* Na3Ca2BiO6 (Fddd): r2SCAN m_e* 0.55 m0